First-principles data

With DFT (r2SCAN), we obtain for Sr2Ni4GeSi (P-3m1, no. 164) an E_form of -0.45 eV per atom.
With DFT (r2SCAN), we obtain for Y5PdZn4 (P4/mmm, no. 123) an electron occupation of the 4d subshell per yttrium atom of 2.4, a barycentre of the filled part of the Y 4d band referenced to the Fermi energy of -1.84 eV, an electron occupation of the 4d subshell per palladium atom of 9.3, a barycentre of the filled part of the Pd 4d band referenced to the Fermi energy of -3.36 eV, an electron occupation of the 3d subshell per zinc atom of 9.9 and a barycentre of the filled part of the Zn 3d band referenced to the Fermi energy of -7.21 eV.
Calculations on Hf2CN (P4/mmm) with DFT (r2SCAN) yield a Fermi-level density of states of 0.21 per eV per atom.
With DFT (r2SCAN), we obtain for Pd2Be (001) (I4/mmm, no. 139) (outermost layer Pd, subsurface Be) an E_vac − E_F of 4.65 eV.
With DFT (r2SCAN), we obtain for HfRhSn (P-62c, no. 190) a plasma frequency of 1.95 eV, an RMS Fermi velocity of 2.64 ×10⁵ m/s, a ρ·λ of 36.6 ×10⁻¹⁶ Ω m², a lowest free-carrier plasma energy of 1.09 eV, a maximum Drude plasma frequency of 3.01 eV and a ρλ product along the best axis of 17.0 ×10⁻¹⁶ Ω m².
Calculations on a (111)-cut slab of Ti6In2N (approximately 10 Å thick, indexed in the ordered unit cell, with Al on the outermost In sites) with DFT (PBEsol) yield an average nearest-neighbor distance of 2.246 Å, a distance between the outermost atomic planes of 7.213 Å and a distance from a substituted site to the nearest host atom in the film of 2.899 Å.
With DFT (r2SCAN), we obtain for C14 HfAl2 an ε_1 at 633 nm of 5.1 and an absorptive part ε_2 of the complex permittivity for 633 nm light of 26.
With hybrid DFT (HSE06), we obtain for an O self-interstitial (O_{i}) in La3GaO6 (Cmc2_1, no. 36) a (2+/0) defect level above the top of the valence band of 0.92 eV, a (2+/0) defect level below the bottom of the conduction band of 4.56 eV, a (0/2−) defect level above the top of the valence band of 2.51 eV and a (0/2−) defect level below the bottom of the conduction band of 2.97 eV.
Calculations on holes in AgGaP2S6 (C2, no. 5) with r²SCAN + SOC yield a thermoelectric power at 600 K and a carrier density of 1e+18 cm⁻³ of 695 μV/K, a thermoelectric power at 600 K and a carrier density of 1e+19 cm⁻³ of 497 μV/K, a thermoelectric power at 600 K and a carrier density of 1e+20 cm⁻³ of 304 μV/K and a thermoelectric power at 600 K and a carrier density of 1e+21 cm⁻³ of 132 μV/K.
With r²SCAN+rVV10, we obtain for La2NiP (Cmcm, no. 63) an average interband ε₂ between 800 and 2500 nm of 21.
With DFT (r2SCAN), we obtain for Ta4NbMo3 (Pmmm, no. 47) a tantalum 5d density of states at the Fermi energy per eV per tantalum atom of 0.65, a niobium 4d density of states at the Fermi energy per eV per niobium atom of 1.34 and a molybdenum 4d density of states at the Fermi energy per eV per molybdenum atom of 0.80.
With hybrid DFT (HSE06), we obtain for Ba2SrMg (Cmmm, no. 65) a calculated bandgap energy of 0.00 eV.
Calculations on Al0.125Ga0.875As0.6875P0.3125/GaAs0.5P0.5 on GaAs(001) with HSE06 + SOC yield a conduction band offset E_c(second layer) − E_c(first layer) of 0.0523 eV, a valence band offset E_v(first layer) − E_v(second layer) of -0.0113 eV, a calculated band gap of the first layer of 1.69 eV and a calculated band gap of the second layer of 1.73 eV.
Calculations on VRh4Zn3 (R-3m) with DFT (r2SCAN) yield a single-crystal elastic constant C11 of 337 GPa, a single-crystal elastic constant C12 of 160 GPa, a single-crystal elastic constant C13 of 139 GPa, a single-crystal elastic constant C33 of 362 GPa, a single-crystal elastic constant C44 of 73.1 GPa and a single-crystal elastic constant C14 of -23.6 GPa.
With DFT (r2SCAN), we obtain for CaScGa (Pnma) an electron occupation of the 3d subshell per scandium atom of 1.7, a scandium 3d band centre (filled states only, valence band top at zero) of -1.03 eV, an electron occupation of the 4s subshell per gallium atom of 1.4, a gallium 4s band centre (filled states only, valence band top at zero) of -5.88 eV, an electron occupation of the 4p subshell per gallium atom of 3.4 and a gallium 4p band centre (filled states only, valence band top at zero) of -1.16 eV.
Calculations on LuAlO3 (Imma) with DFT (r2SCAN) (remark: has imaginary modes) yield a most negative phonon frequency of -131 cm-1, a highest phonon frequency ω_max of 810 cm-1 and a highest LO phonon frequency at Γ of 810 cm-1.